Compound, Space group, Theory, m_orb(Br) for M ∥ b [μB], mL(Br) with spins along the c direction [μB]
orthorhombic CrCs2Br2Cl2, No. 64, r2SCAN+SOC, 0.002, 0.002